Formula, Symmetry, Functional, Resistivity ρ at 300 K [uOhm cm]
Ti4AlC2P, P-6m2, PBEsol, 23.1